Crystal  Functional  Result
(Ba, O) pair in the GaN host  HSE06 with charge correction, and PBE+U band edges corrected to HSE06  defect level above the VBM 0.8774 eV; PL emission energy 1.96 eV
Ca center in a 600 nm layer of Ga19In17N36 doped at 1·10¹⁷ cm⁻³  VASP (PBE+U)  defect level above the VBM 0.4879 eV; solar-to-electric conversion efficiency 19.3 %